Computed values

Formula, Symmetry, Theory, Result
tetragonal Cu₄SbAs, P4mm, DFT-PBE, volume of the conventional unit cell 93.51 Å³; number of formula units Z 1
cubic TiRe₂₄Ga₄, I-43m, DFT-r2SCAN, volume of the conventional unit cell 874.1 Å³; number of atoms in the cell 58; volume per atom 15.07 Å³
orthorhombic ZrTa₃Zn₂, Fmm2, HISS, volume of the conventional unit cell (24 atoms) 415.4 Å³
hexagonal Co₃Ni, P-6m2, PET-OMat-S (machine-learned potential), volume of the conventional unit cell 43.13 Å³; number of atoms in the cell 4